First-principles data

We ran r2SCAN+rVV10 on the L10 NbIr(101)/rock-salt CdO(100) interface (remark: this method failed a lab check: work of separation) and found that its work of separation W_sep is 2.58 J/m^2.
When NiV₂Cl₆ [C2/m] is calculated with r2SCAN+U (remark: the magnetic order is undecided), the largest site-resolved magnetic moment is 2.48 Bohr magnetons, the volume magnetization μ0M is 0.00 T and the magnetic energy difference ΔE = E_other − EFM (lowest-energy other order) is -28 meV per magnetic atom.
When NiCoMnSe₃ [P2₁/m] is calculated with r2SCAN+rVV10, the mean Ni Bader volume is 11.7 Å³, the mean Co Bader volume is 12.0 Å³, the mean Mn Bader volume is 11.0 Å³ and the mean Se Bader volume is 26.5 Å³.
We ran r2SCAN on CaPt2GaAl [I-4m2] and found that its magnitude of CQ(Al) is 1.82 MHz and its highest Al NQR frequency is 0.546 MHz.
We ran r2SCAN on CaFe2O4-type CaCo₂O₄ and found that its formation energy from the elements is -1.9 eV atom⁻¹.
When LiTlGa2Cl8 [R-3] is calculated with r2SCAN+rVV10, the valence-band hole effective mass within the ab plane is 7.9 m₀ and the mh* along c is 6.7 m₀.
We ran r2SCAN+rVV10 on a ScOBr/MgPSe₃ van der Waals heterostructure and found that its adhesion energy is 10.1 meV/Å², its d_int is 3.54 angstrom and its interface dipole Δ is -0.0341 eV.
We ran r2SCAN+U and HSE06 on Mn3B7O13Br [F-43c] (remark: has imaginary modes) and found that its electronic dielectric constant is 3.20, its index of refraction (n) is 1.79, its birefringence is 0.000, its electronic zero-frequency reflectivity R(0) is 0.080, its clamped-ion polarisability is 23.3 Å³ per formula unit and its highest LO frequency of the IR-active modes is 1241 cm-1.
When Sc₃Bi₂AgSe₈ [R3m] is calculated with MACE-MPA-0 (machine-learned potential), the frequency of the lowest Γ-point optical mode (negative values denote imaginary frequencies) is 40.07 cm-1.
When RhAlBr₆ [C2] is calculated with r2SCAN+D3(BJ) (remark: doubtful), the electron band mass is 1.58 m₀.
We ran r2SCAN on ScHfZr2P4 [P2/m] and found that its elastic modulus c46 is 39.6 GPa.
When LaPd2SbAs [P4/nmm] is calculated with LDA (remark: doubtful: it includes the strain energy of another functional's geometry), the formation energy from the elements is -1.0 eV atom⁻¹.